Simulation summary

Q: What does r2SCAN meta-GGA give for La2ScIr4Si3 [No. 115]?
A: The cell volume (Z = 1) is 184.0 Å³ and the volume per atom is 18.40 Å³.

Task: estimate the PET-OMat-S (machine-learned potential) result for Nb4Mo2C3 [No. 156].
Answer: unit cell volume 123.2 Å³ and number of atoms in the cell 9

Q: What does r2SCAN+rVV10 give for WSbO5 [No. 1]?
A: The cell volume V is 698.9 Å³, the number of formula units Z is 8 and the volume per atom is 12.48 Å³.

Q: What does DFT (PBEsol) give for La3Ga2 [No. 139]?
A: The unit-cell volume is 267.7 Å³, the number of formula units Z is 2 and the volume per atom is 26.77 Å³.

Q: What does DFT (PBEsol) give for UAsTe [P4/nmm]?
A: The unit-cell volume (6 atoms) is 143.3 Å³.

Task: estimate the MACE-MPA-0+D3(BJ) (machine-learned potential) result for Sn4Se3S5 [No. 8].
Answer: conventional cell volume 561.5 Å³ and number of formula units Z 2

Task: estimate the r2SCAN+D3(BJ) result for InSbSTe2 [No. 12].
Answer: cell volume 589.0 Å³ and number of atoms in the cell 20

Q: What does DFT (PBEsol) give for YSH [P-6m2]?
A: The cell volume V (Z = 1) is 43.68 Å³.

Q: What does r2SCAN+rVV10 give for RbScSnTe3 [P21/m]?
A: The cell volume V (Z = 2) is 429.7 Å³.

Q: What does DFT-LDA give for PrNiGe3 [No. 107]?
A: The unit cell volume (10 atoms) is 176.6 Å³.

Task: estimate the DFT (PBEsol) result for lithium superoxide [No. 58].
Answer: cell volume 50.60 Å³ and number of formula units Z 2

Task: estimate the GFN1-xTB (tight binding) result for Co3NiSi8 [No. 12].
Answer: unit-cell volume (24 atoms) 333.5 Å³

Q: What does HSE06 hybrid DFT give for Rb5CuSbAs [R3m]?
A: The unit cell volume (hexagonal axes) is 913.6 Å³ and the number of formula units Z is 3.

Q: What does DFT-LDA give for Ga2SnPbSe2 [No. 160] (remark: doubtful: the cells may differ in a second way, such as a distortion that only some of them made, so their differences needn't come from the stated change)?
A: The unit cell volume (hexagonal axes) is 448.2 Å³, the number of atoms in the cell is 18 and the volume per atom is 24.90 Å³.

Q: What does DFT (PBEsol) give for CeNiBi [F-43m]?
A: The unit cell volume is 274.3 Å³, the number of formula units Z is 4 and the volume per atom is 22.86 Å³.

Q: What does r2SCAN meta-GGA give for Cd2SeTe [No. 123]?
A: The unit cell volume is 102.5 Å³ and the number of formula units Z is 1.

Task: estimate the r2SCAN meta-GGA result for RhPtIn [No. 194].
Answer: cell volume V (6 atoms) 97.50 Å³ and volume per atom 16.25 Å³

Q: What does PET-OMat-S (machine-learned potential) give for LiTaF3 [No. 194]?
A: The volume of the unit cell (Z = 2) is 180.3 Å³.

Q: What does r2SCAN meta-GGA give for TbTh2Al6 [No. 191]?
A: The volume of the conventional unit cell (9 atoms) is 207.5 Å³.

Q: What does r2SCAN meta-GGA give for Sc2Co5SiB2 [No. 127]?
A: The conventional cell volume (20 atoms) is 215.0 Å³.

Task: estimate the PET-OMat-S (machine-learned potential) result for ZrPt2Ni [I4/mmm].
Answer: unit cell volume (Z = 2) 125.1 Å³

Q: What does r2SCAN meta-GGA give for FeSi-type AuBe?
A: The cell volume is 103.0 Å³ and the number of atoms in the cell is 8.

Q: What does r2SCAN+U give for FeTiF6 [No. 71]?
A: The unit cell volume (Z = 2) is 242.4 Å³.

Task: estimate the r2SCAN meta-GGA result for CoNi3Si4 [Pm].
Answer: unit-cell volume 94.32 Å³, number of formula units Z 1 and volume per atom 11.79 Å³

Task: estimate the r2SCAN meta-GGA result for CdMn2SnS4 [No. 65].
Answer: conventional cell volume 321.3 Å³ and number of atoms in the cell 16

Task: estimate the MACE-MPA-0 (machine-learned potential) result for ScPt3Ga3 [No. 148].
Answer: cell volume (hexagonal axes) 708.6 Å³ and number of atoms in the cell 42

Task: estimate the r2SCAN meta-GGA result for Lu2Sn3Ge [No. 51].
Answer: cell volume 285.2 Å³ and number of formula units Z 2

Task: estimate the r2SCAN+rVV10 result for ZnIn2S4 [P63mc].
Answer: unit cell volume (Z = 2) 318.1 Å³

Q: What does PET-OMAD-S (machine-learned potential) give for cadmoselite (cadmium(II) selenide)?
A: The cell volume (4 atoms) is 112.6 Å³.

Q: What does BLYP give for Ca4PSe2Cl [No. 139]?
A: The cell volume is 431.9 Å³ and the number of formula units Z is 2.

Q: What does r2SCAN meta-GGA give for V2FeNi [No. 123]?
A: The unit-cell volume (Z = 1) is 49.84 Å³ and the volume per atom is 12.46 Å³.

Task: estimate the r2SCAN meta-GGA result for Rh4Ir3Cu [C2/m].
Answer: volume of the conventional unit cell (16 atoms) 218.6 Å³